## La2Ni2AsP (P-6m2)
PBEsol+DMFT results
γ: 6.984 mJ/(mol K²)

## VCoNi2 (I-4m2)
r²SCAN results
convex hull distance ΔE_hull: 38 meV atom⁻¹
cohesive energy: 4.81 eV atom⁻¹
D(EF): 0.69 per eV per atom
bare Sommerfeld coefficient: 6.48 mJ/(mol K²)
crystal density: 8.58 g/cm³

## trigonal K3ScSb2O6 (P-3m1)
r²SCAN results
CV,m at 50 K: 60 J/(mol K)
CV,m at 100 K: 145 J/(mol K)
CV,m at 200 K: 220 J/(mol K)
CV,m at 298 K: 252 J/(mol K)
CV,m at 600 K: 284 J/(mol K)
CV,m at 1000 K: 294 J/(mol K)

## orthorhombic Ni8Al2P (Immm), +1.2% [100] uniaxial strain
PBEsol+DMFT results
γ: 20.80 mJ/(mol K²)

## monoclinic Mg3VO4 (P2/c)
r²SCAN+U, quasi-harmonic to first order, at constant pressure, with the electrons' part, if any results
isobaric heat capacity Cp at room temperature from r2SCAN with a Hubbard U correction: 152.8 J/(mol K)

## trigonal NiPtBi2 (P-3m1)
PBEsol+DMFT results
γ: 6.260 mJ/(mol K²)

## CoNiRh (Imm2)
r²SCAN results
convex hull distance ΔE_hull: 41 meV atom⁻¹
cohesive energy: 4.92 eV atom⁻¹
D(EF): 0.97 per eV per atom
bare Sommerfeld coefficient: 6.84 mJ/(mol K²)
crystal density: 10.21 g/cm³

## rhombohedral Cs2NpIr3O12 (R-3m)
r²SCAN results
convex hull distance ΔE_hull: 6 meV atom⁻¹
cohesive energy: 4.95 eV atom⁻¹
D(EF): 0.33 per eV per atom
bare Sommerfeld coefficient: 13.9 mJ/(mol K²)
crystal density: 7.63 g/cm³
formation energy E_f calculated with spin–orbit coupling (SOC): -1.589 eV atom⁻¹